Simulation summary

| Compound | Symmetry | Functional | Result |
|---|---|---|---|
| monoclinic Ca4Zn2Cd2As3P | Pm, no. 6 | MACE-MPA-0 (machine-learned potential) | cell volume (12 atoms) 294.2 Å³; volume per atom 24.52 Å³ |
| monoclinic Cs4AuBr2Cl | P2/m, no. 10 | PET-MAD-S 1.6 (machine-learned potential) | unit cell volume 373.6 Å³; number of formula units Z 1; volume per atom 46.70 Å³ |